Simulation summary

Ba2La4CuPtO10 (Cmmm, no. 65) / DFT-r2SCAN / unit cell volume (36 atoms): 558.4 Å³ / volume per atom: 15.51 Å³
NaCuS (F-43m) / DFT-HSE06 / unit cell volume (12 atoms): 215.2 Å³